Computed values

Task: estimate the r²SCAN result for a self-trapped hole polaron in tristrontium tungstate [P21/c].
Answer: level position above the VBM 2.63 eV